{"formula": "rhombohedral RhF3", "sg": "R-3c", "xc": "HSE06+BSE", "lowest bright exciton energy [eV]": 2.936}